{"formula": "Sm₂BiO₂", "sg": "I4/mmm, no. 139", "xc": "r2SCAN", "states at the Fermi level [per eV per atom]": 0.13}
{"formula": "BaAuSnGe₂", "sg": "I4mm, no. 107", "xc": "HSE06", "theoretical band gap [eV]": 0.00}
{"formula": "ordered Hf₁.₅Ti₀.₅Sn", "sg": "Fmm2, no. 42", "case": "in the unit cell of Hf₃TiGe₂", "xc": "r2SCAN", "lowest optical phonon at the zone centre (negative if imaginary) [cm⁻¹]": 53.41}
{"formula": "Ba₂PN₃", "sg": "P1̄, no. 2", "case": "at 300 kelvin", "xc": "r2SCAN", "frequency below which heat is carried (50%) [cm-1]": 46, "frequency below which heat is carried (90%) [cm-1]": 280}
{"formula": "CuCrTeO₆", "sg": "P4₂nm, no. 102", "xc": "r2SCAN", "rms displacement along one axis at 0 K (Cu) [Å]": 0.036, "rms displacement along one axis at 0 K (Cr) [Å]": 0.036, "rms displacement along one axis at 0 K (Te) [Å]": 0.027, "rms displacement along one axis at 0 K (O) [Å]": 0.055}
{"formula": "NiZr4N5", "sg": "I4/m", "xc": "r2SCAN+rVV10", "volume [Å³ per atom]": 11.6}
{"formula": "ordered In₀.₁₂₅Ga₀.₈₇₅Se₀.₇₅S₀.₂₅", "sg": "P3m1, no. 156", "case": "at 0.5 GPa", "xc": "HSE06+D3(BJ)", "theoretical smallest direct gap [eV]": 1.793}
{"formula": "EuTa₂N₄", "sg": "Cmcm, no. 63", "xc": "r2SCAN", "volume [Å³ per atom]": 12.1}
{"formula": "SrAg2PbS4", "sg": "I-42m", "case": "-0.75% uniaxial strain along [100]", "xc": "PBEsol", "volume [Å³ per atom]": 22.7}
{"formula": "Ga₂CS", "sg": "I4̄2d, no. 122", "case": "(100)-plane biaxial strain: -3.6%", "xc": "r2SCAN", "static permittivity": 11.9}
{"formula": "ordered Mg₀.₅Hg₀.₅S", "sg": "R3̄m, no. 166", "xc": "HSE06", "theoretical widest gap near the Fermi level [eV]": 2.510, "theoretical gap between filled and empty levels [eV]": 2.510}
{"formula": "Ca11Al14O32", "sg": "C2", "case": "holes", "xc": "HSE06 with spin–orbit coupling", "remark": "The holes are so heavy that they may hop rather than move in bands, which the calculation assumes", "highest power factor over relaxation time (300 K) [×10¹⁰ W/(m K² s)]": 0.21, "highest power factor over relaxation time (600 K) [×10¹⁰ W/(m K² s)]": 0.12, "highest power factor over relaxation time (900 K) [×10¹⁰ W/(m K² s)]": 0.18}
{"formula": "Hf₆Al₇", "sg": "R3̄m, no. 166", "xc": "r2SCAN", "interband ε2 (3 eV)": 17, "interband ε2 (5 eV)": 9.5}
{"formula": "CdZnSe2", "sg": "R3m", "xc": "r2SCAN with spin–orbit coupling", "undoped Seebeck coefficient (600 K) [μV/K]": -701, "undoped Seebeck coefficient (900 K) [μV/K]": -471}
{"formula": "SrDyAgSe₃", "sg": "P2₁/m, no. 11", "xc": "r2SCAN+rVV10", "remark": "4f levels left out", "energy above hull [meV/atom]": 0.0, "density [g/cm³]": 6.38}
{"formula": "KNaMnH₉", "sg": "Pnma, no. 62", "xc": "r2SCAN", "quadrupole coupling size (Na) [MHz]": 0.511, "highest NQR line (Na) [MHz]": 0.266, "field gradient Vzz (Mn) [×10²¹ V/m²]": -0.53, "field gradient's asymmetry (Mn)": 0.89, "quadrupole coupling size (Mn) [MHz]": 4.24, "highest NQR line (Mn) [MHz]": 1.14}
{"formula": "Ba₂Cu₂ThSe₅", "sg": "C2/m, no. 12", "xc": "HSE06", "theoretical least direct gap [eV]": 1.48, "theoretical band gap with spin-orbit coupling [eV]": 1.29, "theoretical least direct gap with spin-orbit coupling [eV]": 1.47}
{"formula": "AuSiP", "sg": "R3m, no. 160", "case": "mobile holes (h⁺)", "xc": "r2SCAN with spin–orbit coupling", "remark": "The undoped crystal's own electrons and holes change the coefficient by 10 μV/K or more up to 10¹⁹ per cm³ at 900 K, and the second set's often at heavier doping and lower temperature too. Those values hang on the gap, and on giving electrons and holes the same relaxation time. r2SCAN usually makes a gap too narrow. HSE06 gives these bands a gap of 1.34 eV", "highest power factor over relaxation time (300 K) [×10¹⁰ W/(m K² s)]": 99, "highest power factor over relaxation time (600 K) [×10¹⁰ W/(m K² s)]": 190, "highest power factor over relaxation time (900 K) [×10¹⁰ W/(m K² s)]": 240}
{"formula": "C₂H₅KN₃O₄PS", "sg": "P1̄, no. 2", "xc": "r2SCAN+rVV10", "elastic constant (C45) [GPa]": 2.5, "elastic constant (C46) [GPa]": 0.6, "elastic constant (C56) [GPa]": -2.1}
{"formula": "3C-SiC", "sg": "F-43m", "case": "Sn on C's site", "xc": "HSE06", "emission width at 300 K (electron capture at charge +1) [eV]": 0.45}
{"formula": "NbMoMn4InSn", "sg": "P4/mmm", "case": "(110) surface", "xc": "r2SCAN", "surface energy [J/m²]": 1.54}
{"formula": "NiGa₂TeO₆", "sg": "C2/c, no. 15", "xc": "r2SCAN+U", "mean phonon frequency (Ni) [cm-1]": 214, "mean phonon frequency (Ga) [cm-1]": 247, "mean phonon frequency (Te) [cm-1]": 180, "mean phonon frequency (O) [cm-1]": 451}
{"formula": "rutile (TiO₂)", "case": "Nᵢ defect, at the chemical potential limit most favorable to the defect", "xc": "r2SCAN with HSE06 band edges", "formation energy with Fermi level at valence band top (charge -1) [eV]": 7.42, "formation energy with Fermi level at valence band top (charge -2) [eV]": 10.93, "formation energy with Fermi level at valence band top (charge -3) [eV]": 12.66}
{"formula": "Sc₂RhB₆", "sg": "Pbam, no. 55", "case": "single Rh ↔ Sc site swap, charge: 0", "xc": "r2SCAN", "energy to exchange two nearby atoms [eV]": 3.42}
{"formula": "Rb₃Sm₂AcTe₆", "sg": "C2/m, no. 12", "xc": "HSE06", "remark": "4f levels left out", "theoretical band gap [eV]": 2.13}
{"formula": "Nb₂Rh₆B", "sg": "Fm3̄m, no. 225", "xc": "r2SCAN", "states at the Fermi level [per eV per atom]": 0.55}
{"formula": "AgSiAs", "sg": "R3m, no. 160", "xc": "PBEsol", "bulk modulus [GPa]": 62}
{"formula": "ordered PbCdS₁.₅Te₀.₅", "sg": "Pm, no. 6", "case": "+3% uniaxial deformation along [010]", "xc": "r2SCAN+SOC", "energy relative to the unstrained cell [meV/atom]": 2.806, "uniaxial stress, positive in tension [GPa]": 0.975}
{"formula": "Ca2Ir2Al3", "sg": "C2/m", "xc": "r2SCAN", "states at the Fermi level per eV per atom of its element (Ca 3d)": 0.31, "states at the Fermi level per eV per atom of its element (Ir 5d)": 0.41, "states at the Fermi level per eV per atom of its element (Al 3p)": 0.42}
{"formula": "Ba₁₁Sr₄CdO₁₆", "sg": "I4/mmm, no. 139", "xc": "r2SCAN0", "net moment [μB per atom]": 0.00}
{"formula": "Mn3SiS2F6", "sg": "C2", "xc": "r2SCAN+U", "energy of formation [eV per atom]": -2.50}
{"formula": "BaSrGeO4", "sg": "P212121", "xc": "r2SCAN", "static permittivity": 15.6}